compound & symmetry & case & functional & δ(Sn) relative to CaSnO$_{3}$ or SnO$_{2}$ [mm/s] & ΔE$_{Q}$(Sn) [mm/s] & V$_{zz}$(Sn) [×10²¹ V/m²] & asymmetry parameter of the electric field gradient at Sn \\
\hline
Li$_{4}$Sn$_{3}$Se$_{8}$ & R-3m & Mössbauer hyperfine parameters of 119Sn & r²SCAN & 1.34 & -0.42 & 5.11 & 0.04 \\